DFT results

At the r²SCAN with HSE06 band edges level, Mg on Sc's site in SrSc2S4 in Pnma (site 4c at 0.06 0.25 0.39, in the growth that favours it most) (remark: further charges may be stable) shows a charge-state +1 formation energy (EF at the VB maximum) of 0.96 eV and a charge-state -1 formation energy (EF at the VB maximum) of 1.28 eV.
At the r²SCAN with HSE06 band edges level, a fluorine atom occupying a selenium lattice site (F_Se) in Ca3SeS2 in P-3m1, trigonal (in the growth regime where the defect forms most readily) shows a charge-state +1 formation energy (EF at the VB maximum) of -1.95 eV and a charge-state 0 formation energy (EF at the VB maximum) of 1.12 eV.
According to r²SCAN with HSE06 band edges, arsenic on the aluminum site (As_Al) in WZ aluminium arsenide (in the growth regime where the defect forms most readily) (remark: further charges may be stable) has a charge-state +2 formation energy (EF at the VB maximum) of 0.04 eV, a charge-state +1 formation energy (EF at the VB maximum) of 0.50 eV, a charge-state 0 formation energy (EF at the VB maximum) of 1.44 eV, a charge-state -1 formation energy (EF at the VB maximum) of 3.60 eV and a charge-state -2 formation energy (EF at the VB maximum) of 5.76 eV.
At the r²SCAN+rVV10 with HSE06 band edges level, In vacancy in AgInTeS in Cc (in the growth that favours it most) (remark: further charges may be stable) shows a charge-state +1 formation energy (EF at the VB maximum) of 1.91 eV, a charge-state 0 formation energy (EF at the VB maximum) of 2.28 eV, a charge-state -1 formation energy (EF at the VB maximum) of 2.65 eV, a charge-state -2 formation energy (EF at the VB maximum) of 3.44 eV and a charge-state -3 formation energy (EF at the VB maximum) of 4.64 eV.
According to r²SCAN with HSE06 band edges, silicon on the beryllium site (Si_Be) in BeSiAsP in Cc, monoclinic (in the growth regime where the defect forms most readily) (remark: further charges may be stable) has a charge-state +2 formation energy (EF at the VB maximum) of -0.61 eV, a charge-state +1 formation energy (EF at the VB maximum) of 0.76 eV and a charge-state 0 formation energy (EF at the VB maximum) of 2.43 eV.
At the r²SCAN+rVV10 with HSE06 band edges level, a magnesium self-interstitial (Mg_i) in BaMg2Sb2 in P-3m1, trigonal (in the growth regime where the defect forms most readily) (remark: further charges may be stable) shows a charge-state +2 formation energy (EF at the VB maximum) of -0.78 eV, a charge-state +1 formation energy (EF at the VB maximum) of 0.49 eV and a charge-state 0 formation energy (EF at the VB maximum) of 1.84 eV.
According to r²SCAN+rVV10 with HSE06 band edges, a phosphorus atom occupying an arsenic lattice site (P_As) in Ge2SiAs3 in C2/m, monoclinic (4i, frac. coords. 0.04 0 0.33, growth conditions minimizing the defect's E_form) has a charge-state 0 formation energy (EF at the VB maximum) of 0.11 eV.
According to r²SCAN with HSE06 band edges, V on Mg's site in Mg3SeS2 in Immm (site 4i at 0 0 0.33, in the growth that favours it most) has a charge-state +3 formation energy (EF at the VB maximum) of -0.69 eV, a charge-state +2 formation energy (EF at the VB maximum) of -0.95 eV, a charge-state +1 formation energy (EF at the VB maximum) of -0.81 eV, a charge-state 0 formation energy (EF at the VB maximum) of 0.31 eV and a charge-state -1 formation energy (EF at the VB maximum) of 4.25 eV.
According to r²SCAN+rVV10 with HSE06 band edges, a barium monovacancy (V_Ba) in Ba2TeSe2 in I4/mmm, tetragonal (in the growth regime where the defect forms most readily) has a charge-state -2 formation energy (EF at the VB maximum) of 2.38 eV.
At the r²SCAN+rVV10 with HSE06 band edges level, a lithium atom occupying a zinc lattice site (Li_Zn) in ZnAlSbTe in R3m, rhombohedral (in the growth regime where the defect forms most readily) shows a charge-state 0 formation energy (EF at the VB maximum) of 1.07 eV and a charge-state -1 formation energy (EF at the VB maximum) of 1.13 eV.
According to r²SCAN+rVV10 with HSE06 band edges, a fluorine atom occupying a sulfur lattice site (F_S) in bismuthinite (bismuth trisulfide) in Pnma, orthorhombic (Wyckoff 4c, x = 0.21, y = 0.25, z = 0.31, in the chemical potential limit that most favors the defect) (remark: further charges may be stable) has a charge-state +1 formation energy (EF at the VB maximum) of -0.99 eV and a charge-state -1 formation energy (EF at the VB maximum) of 2.81 eV.
According to r²SCAN with HSE06 band edges, Ce on Bi's site in tetragonal scheelite BiVO4 in I41/a (in the growth that favours it most) has a charge-state +1 formation energy (EF at the VB maximum) of -1.68 eV, a charge-state 0 formation energy (EF at the VB maximum) of 0.19 eV and a charge-state -1 formation energy (EF at the VB maximum) of 3.55 eV.